Simulation summary

MnFeB3 (space group Cmcm) by DFT (r2SCAN) => dω/dP of the highest-frequency phonon 5.0 cm-1/GPa, −∂ln ν/∂ln V for the topmost phonon mode 1.23, γ_min for phonon modes with ω ≥ 50 cm-1 0.71, bulk modulus 219 GPa
tetragonal Cs₄K₂CuSi₂O₈ (space group P4₂/mnm) by DFT (r2SCAN) => dω/dP of the highest-frequency phonon 7.9 cm-1/GPa, −∂ln ν/∂ln V for the topmost phonon mode 0.34, γ_min for phonon modes with ω ≥ 50 cm-1 -0.7, bulk modulus 41 GPa